First-principles data

| crystal | space group | system | functional | result |
|---|---|---|---|---|
| CaLaIr4As4 | P4/mmm | biaxial ε∥ = +1.5%, (001) plane | PET-MAD-S 1.6 (machine-learned potential) | energy relative to the unstrained cell 5.199 meV/atom; mean in-plane stress, positive in tension 3.094 GPa |
| Ru2Ge3 | R-3c | biaxial ε∥ = +0.5%, (10-10) plane | r2SCAN | energy relative to the unstrained cell 0.609 meV/atom; mean in-plane stress, positive in tension 1.303 GPa |
| epsilon-Ti2N | P42/mnm | under uniaxial strain of +1.5% in the [110] direction, other dimensions fixed | GFN1-xTB (tight binding) | energy relative to the unstrained cell 2.277 meV/atom; uniaxial stress, positive in tension 3.167 GPa |
| wurtzite GaN | P63mc | +2.4% uniaxial strain along [1-100] | Stillinger-Weber (force field) | energy relative to the unstrained cell 5.744 meV/atom; uniaxial stress, positive in tension 6.737 GPa |
| Ba2MgF6 | I4/mmm | +0.75% biaxial strain in the (001) plane | PBEsol+D3 | energy relative to the unstrained cell 0.649 meV/atom; mean in-plane stress, positive in tension 0.927 GPa |
| InGa3PSb3 | P3m1 | under uniaxial strain of -3% in the [1-100] direction, other dimensions fixed | PET-OMAD-S (machine-learned potential) | energy relative to the unstrained cell 6.283 meV/atom; uniaxial stress, positive in tension -2.475 GPa |
| CaCuTeF | P4/nmm | biaxial ε∥ = +1.5%, (001) plane | PBEsol+SOC | energy relative to the unstrained cell 2.341 meV/atom; mean in-plane stress, positive in tension 1.344 GPa |
| LaAuPb | P63mc | [1-100], [0001] shear strain component = +2.25% | PBEsol | energy relative to the unstrained cell 1.810 meV/atom; shear stress 0.980 GPa |
| WSe3O12 | C2 | +1% uniaxial strain parallel to [001] | PBEsol | energy relative to the unstrained cell 0.534 meV/atom; uniaxial stress, positive in tension 2.140 GPa |
| In6AlSb7 | R3m | -0.75% uniaxial strain parallel to [1-100] | r2SCAN | energy relative to the unstrained cell 0.393 meV/atom; uniaxial stress, positive in tension -0.478 GPa |
| InN | F-43m | biaxial ε∥ = -3%, (110) plane | PBEsol | energy relative to the unstrained cell 20.92 meV/atom; mean in-plane stress, positive in tension -7.190 GPa |
| InGa3P3As | R3m | -0.5% biaxial strain in the (0001) plane | GFN1-xTB (tight binding) | energy relative to the unstrained cell 0.487 meV/atom; mean in-plane stress, positive in tension -0.680 GPa |
| In4N3P | Cm | biaxial ε∥ = +0.8%, (001) plane | r2SCAN | energy relative to the unstrained cell 1.116 meV/atom; mean in-plane stress, positive in tension 1.400 GPa |
| Cd4HgSe2Te3 | R3m | +3.6% uniaxial strain parallel to [11-20] | MACE-MPA-0 (machine-learned potential) | energy relative to the unstrained cell 4.704 meV/atom; uniaxial stress, positive in tension 1.223 GPa |
| HfZr2TiO8 | C222 | +3% biaxial strain in the (010) plane, other dimensions held | LDA | energy relative to the unstrained cell 33.66 meV/atom; mean in-plane stress, positive in tension 12.69 GPa |
| β1-Cu3Al | Fm-3m | -1.5% uniaxial strain along [111] | PET-OMat-S (machine-learned potential) | energy relative to the unstrained cell 2.307 meV/atom; uniaxial stress, positive in tension -4.050 GPa |
| Ti5Al | Cmmm | biaxial ε∥ = +1.6%, (001) plane | PET-MAD-S 1.6 (machine-learned potential) | energy relative to the unstrained cell 3.330 meV/atom; mean in-plane stress, positive in tension 1.807 GPa |
| In3Ga3P5As | P3m1 | +1% uniaxial strain along [1-100] | PET-MAD-S 1.6 (machine-learned potential) | energy relative to the unstrained cell 0.742 meV/atom; uniaxial stress, positive in tension 1.000 GPa |
| D0a NbNi3 | - | under uniaxial strain of +2% in the [010] direction, other dimensions fixed | PET-OMAD-S (machine-learned potential) | energy relative to the unstrained cell 4.850 meV/atom; uniaxial stress, positive in tension 6.420 GPa |
| ScInN2 | R-3m | +1.5% biaxial strain parallel to (0001), zero out-of-plane strain | PBEsol | energy relative to the unstrained cell 7.792 meV/atom; mean in-plane stress, positive in tension 6.896 GPa |
| 33R-SiC | - | biaxial ε∥ = +3%, (0001) plane | PET-OMat-S (machine-learned potential) | energy relative to the unstrained cell 31.06 meV/atom; mean in-plane stress, positive in tension 14.83 GPa |
| MgCO3 | P321 | +1% uniaxial strain parallel to [0001] | r2SCAN | energy relative to the unstrained cell 0.359 meV/atom; uniaxial stress, positive in tension 1.550 GPa |
| NiAs-type MgSe | P63/mmc | +3% biaxial strain in the (0001) plane | LAK | energy relative to the unstrained cell 17.23 meV/atom; mean in-plane stress, positive in tension 4.249 GPa |
| Rb2Si2Se5 | C2/c | biaxial ε∥ = -1.2%, (001) plane | PBEsol | energy relative to the unstrained cell 0.478 meV/atom; mean in-plane stress, positive in tension -0.219 GPa |
| CdZn3Se2Te2 | Pm | biaxial ε∥ = -2.4%, (010) plane | Stillinger-Weber (force field) | energy relative to the unstrained cell 11.04 meV/atom; mean in-plane stress, positive in tension -2.778 GPa |
| WSnO4 | Pnna | +0.75% biaxial strain in the (100) plane | PET-OMAD-S (machine-learned potential) | energy relative to the unstrained cell 0.746 meV/atom; mean in-plane stress, positive in tension 1.209 GPa |
| HgZn2SeTe2 | Imm2 | +1% uniaxial strain parallel to [010] | PET-MAD-S 1.6+D3(BJ) (machine-learned potential) | energy relative to the unstrained cell 0.496 meV/atom; uniaxial stress, positive in tension 0.565 GPa |
| hexagonal GaTe | - | [11-20], [1-100] shear strain component = +5.4% | r²SCAN+D3(BJ) | energy relative to the unstrained cell 8.389 meV/atom; shear stress 1.635 GPa |
| Mg4S2SeTe | P3m1 | biaxial ε∥ = -1%, (0001) plane | PBEsol | energy relative to the unstrained cell 1.191 meV/atom; mean in-plane stress, positive in tension -0.738 GPa |
| NiIn2 | Fm-3m | biaxial ε∥ = +1%, (001) plane | SevenNet-l3i5 (machine-learned potential) | energy relative to the unstrained cell 1.405 meV/atom; mean in-plane stress, positive in tension 1.100 GPa |
| Sc2CF2 | R-3m | biaxial ε∥ = +0.75%, (0001) plane | rVV10 | energy relative to the unstrained cell 1.344 meV/atom; mean in-plane stress, positive in tension 2.143 GPa |
| La2Pt2Pd4B | I4/mmm | biaxial ε∥ = -1%, (001) plane | PET-MAD-S 1.6 (machine-learned potential) | energy relative to the unstrained cell 1.962 meV/atom; mean in-plane stress, positive in tension -1.822 GPa |